{"formula": "cubic O3SrTi", "xc": "PBEsol", "unit cell volume [Å³]": 58.79, "number of atoms in the cell": 5}
{"formula": "CdMg3Se3Te3Zn2", "sg": "Cm", "xc": "HSE06", "unit cell volume (24 atoms) [Å³]": 690.1}
{"formula": "CsMgO4SnTl", "sg": "P21", "xc": "HSE06", "volume of the conventional unit cell [Å³]": 314.6, "number of formula units Z": 2}
{"formula": "Ru7Al", "sg": "Fm-3m", "xc": "optB86b-vdW", "unit cell volume [Å³]": 437.2, "number of formula units Z": 4}
{"formula": "Al2Cu2Zn", "sg": "P-3m1", "xc": "PBEsol", "cell volume [Å³]": 71.30, "number of formula units Z": 1}
{"formula": "BaGaRh2", "sg": "R-3m", "xc": "MS-PBEl", "conventional cell volume (hexagonal axes, Z = 3) [Å³]": 287.6}
{"formula": "CuAu-ordered In0.5Ga0.5P", "xc": "TPSS", "unit cell volume [Å³]": 93.25, "number of atoms in the cell": 4, "volume per atom [Å³]": 23.31}
{"formula": "zinc blende GeSi", "xc": "PBEsol", "unit cell volume [Å³]": 171.6, "number of formula units Z": 4, "volume per atom [Å³]": 21.45}